Simulation summary

With r2SCAN, we obtain for the (10-1) surface of Ba2Pd3PtTl2In2 (space group C2) a surface energy σ of 0.66 J/m^2.

With RPBE, we obtain for the (101̄) surface plane of BiSn₃In (space group P2₁/m) a surface energy σ of 0.18 J/m^2.

With r2SCAN, we obtain for the (101̄2) surface plane of Al₃Gd (space group P6₃/mmc) a surface energy σ of 1.42 J/m^2.

With r2SCAN, we obtain for the (010) surface of Y3Ir (space group Pnma) (4.6 Å film) a surface energy σ of 0.92 J/m^2.